SCAN+rVV10 predicts that ZrSnC2 (P3m1) has a unit cell volume (Z = 1) of 64.67 Å³ and a volume per atom of 16.17 Å³.